{"formula": "SrCaMgSbAs", "sg": "Cmc21", "case": "carbon dopant on an antimony site, in the growth that favours it most", "xc": "r2SCAN+rVV10 with HSE06 band edges", "remark": "further charges may be stable", "ΔHf (EF = E_VBM + Eg/2) [eV]": 3.18}
{"formula": "BaSrMgSi2O7", "sg": "P21", "case": "Eu on Sr's site, in the growth that favours it most", "xc": "r2SCAN with HSE06 band edges", "ΔHf (EF = E_VBM + Eg/2) [eV]": -0.04}
{"formula": "cubic Y2O3", "case": "fluorine dopant on an oxygen site, in the growth that favours it most", "xc": "r2SCAN with HSE06 band edges", "remark": "further charges may be stable", "ΔHf (EF = E_VBM + Eg/2) [eV]": -1.47}
{"formula": "Zn3TeSe2", "sg": "Cc", "case": "Se vacancy, site 4a at 0.39 0.42 0.13, in the growth that favours it most", "xc": "r2SCAN+rVV10 with HSE06 band edges", "remark": "further charges may be stable", "ΔHf (EF = E_VBM + Eg/2) [eV]": 2.19}
{"formula": "CsHoCdTe3", "sg": "Cmcm", "case": "antisite holmium on the cadmium sublattice, in the growth that favours it most", "xc": "r2SCAN+rVV10 with HSE06 band edges", "remark": "further charges may be stable", "ΔHf (EF = E_VBM + Eg/2) [eV]": 1.19}
{"formula": "cristobalite-type BAsO4", "sg": "I-4", "case": "Cl on O's site, in the growth that favours it most", "xc": "r2SCAN with HSE06 band edges", "ΔHf (EF = E_VBM + Eg/2) [eV]": 2.61}
{"formula": "Zn3GaAlSe6", "sg": "R3", "case": "nitrogen dopant on a selenium site, site 9b at 0.0 0.34 0.13, in the growth that favours it most", "xc": "r2SCAN with HSE06 band edges", "remark": "further charges may be stable", "ΔHf (EF = E_VBM + Eg/2) [eV]": 2.27}
{"formula": "CaZnOS", "sg": "P63mc", "case": "fluorine dopant on an oxygen site, in the growth that favours it most", "xc": "r2SCAN with HSE06 band edges", "ΔHf (EF = E_VBM + Eg/2) [eV]": 0.56}
{"formula": "ordered Ge0.5Si0.5S2", "sg": "I-4", "case": "antisite germanium on the silicon sublattice, in the growth that favours it most", "xc": "r2SCAN with HSE06 band edges", "remark": "further charges may be stable", "ΔHf (EF = E_VBM + Eg/2) [eV]": 0.02}
{"formula": "half-Heusler TmPtSb", "case": "hydrogen at an interstitial site, in the growth that favours it most", "xc": "r2SCAN with HSE06 band edges", "ΔHf (EF = E_VBM + Eg/2) [eV]": 1.68}
{"formula": "Nb2SiTe4", "sg": "P21/c", "case": "hydrogen at an interstitial site, in the growth that favours it most", "xc": "r2SCAN+rVV10 with HSE06 band edges", "ΔHf (EF = E_VBM + Eg/2) [eV]": 1.47}
{"formula": "ordered Hg0.25Cd0.75Se", "sg": "Pmn21", "case": "selenium vacancy, site 2a at 0 0.83 0.13, in the growth that favours it most", "xc": "r2SCAN+rVV10 with HSE06 band edges", "remark": "further charges may be stable", "ΔHf (EF = E_VBM + Eg/2) [eV]": 1.55}
{"formula": "Sr2InNbO6", "sg": "P21/c", "case": "Dy on Sr's site, in the growth that favours it most", "xc": "r2SCAN with HSE06 band edges", "remark": "further charges may be stable", "ΔHf (EF = E_VBM + Eg/2) [eV]": -0.17}
{"formula": "RuP3", "sg": "P-1", "case": "selenium dopant on a phosphorus site, site 2i at 0.18 0.05 0.94, in the growth that favours it most", "xc": "r2SCAN with HSE06 band edges", "remark": "further charges may be stable", "ΔHf (EF = E_VBM + Eg/2) [eV]": 0.60}
{"formula": "ordered Hg0.5Cd0.5S", "sg": "Pmn21", "case": "lithium dopant on a cadmium site, in the growth that favours it most", "xc": "r2SCAN+rVV10 with HSE06 band edges", "ΔHf (EF = E_VBM + Eg/2) [eV]": 0.42}
{"formula": "ordered In0.25Al0.75N", "sg": "Cm", "case": "tin dopant on an indium site, in equilibrium with the phases into which the crystal would decompose", "xc": "r2SCAN with HSE06 band edges", "remark": "further charges may be stable", "ΔHf (EF = E_VBM + Eg/2) [eV]": -0.12}
{"formula": "2H-WSe2", "case": "lanthanum dopant on a tungsten site, in the growth that favours it most", "xc": "r2SCAN+rVV10 with HSE06 band edges", "remark": "further charges may be stable", "ΔHf (EF = E_VBM + Eg/2) [eV]": 4.89}
{"formula": "LiTlHPO3", "sg": "C2", "case": "F on O's site, site 4c at 0.14 0.19 0.27, in equilibrium with the phases into which the crystal would decompose", "xc": "r2SCAN+rVV10 with HSE06 band edges", "ΔHf (EF = E_VBM + Eg/2) [eV]": 0.74}
{"formula": "Ag2In2Se3S", "sg": "C2", "case": "Cr on In's site, in the growth that favours it most", "xc": "r2SCAN+rVV10 with HSE06 band edges", "ΔHf (EF = E_VBM + Eg/2) [eV]": 1.58}
{"formula": "Au3SnP7", "sg": "P21/m", "case": "Se on P's site, site 4f at 0.28 0.09 0.2, in the growth that favours it most", "xc": "r2SCAN with HSE06 band edges", "ΔHf (EF = E_VBM + Eg/2) [eV]": 1.50}
{"formula": "chalcopyrite LiAlTe2", "case": "interstitial lithium, in the growth that favours it most", "xc": "r2SCAN+rVV10 with HSE06 band edges", "remark": "further charges may be stable", "ΔHf (EF = E_VBM + Eg/2) [eV]": 0.72}
{"formula": "kesterite-type Ag2ZnGeSe4", "case": "germanium vacancy, in the growth that favours it most", "xc": "r2SCAN with HSE06 band edges", "remark": "further charges may be stable", "ΔHf (EF = E_VBM + Eg/2) [eV]": 2.19}
{"formula": "AgCuAl2Te4", "sg": "I-42m", "case": "interstitial Te, in the growth that favours it most", "xc": "r2SCAN+rVV10 with HSE06 band edges", "ΔHf (EF = E_VBM + Eg/2) [eV]": 2.23}
{"formula": "HP2-SiS2", "sg": "P21/c", "case": "interstitial S, in the growth that favours it most", "xc": "r2SCAN with HSE06 band edges", "ΔHf (EF = E_VBM + Eg/2) [eV]": 1.08}